Task: estimate the DFT-LDA result for In2AlAs3 (Cm).
Answer: density of states within about 0.2 eV of the Fermi level 0.394 states/eV per atom

Q: What does r2SCAN+SOC give for C7H2Ag2O6 (C2/c)?
A: The undoped conductivity over relaxation time (900 K) is 6.2e-05 ×10¹⁸ per Ω m s.

Task: estimate the r2SCAN+U result for Tl2MgFeF6 (Immm).
Answer: energy above hull 0.0 meV/atom, density 7.11 g/cm³ and formation energy with spin-orbit coupling -2.660 eV/atom

Task: estimate the PET-OMat-S (machine-learned potential) result for neutral Al on the Ti site in TiAl3N4 (I4/mmm) (40-atom cell, from the pure elements).
Answer: formation energy -0.13 eV